DFT results

compound, space group, case, method, remark, "lattice thermal conductivity along b at 300 K by the Boltzmann equation in r2SCAN+U, with one element's mass changed [W/(m K)]", "lattice thermal conductivity along c at 300 K by the Boltzmann equation in r2SCAN+U, with one element's mass changed [W/(m K)]"
zirconium vanadium oxide ZrV₃O₈, "Pc, no. 7", "temperature: 300, mass of: Zr, mass: 178.5", "Boltzmann equation in r²SCAN+U, with Zr's mass set to 178.5", without scattering by spins, 3.53, 4.67